- Y$_8$Te$_3$Se$_3$S (R-3m): r2SCAN+rVV10 Y-4d N(E$_F$) per eV per Y atom 0.53, Te-5s N(E$_F$) per eV per Te atom 0.006, Te-5p N(E$_F$) per eV per Te atom 0.045, Se-4p N(E$_F$) per eV per Se atom 0.039, S-3p N(E$_F$) per eV per S atom 0.032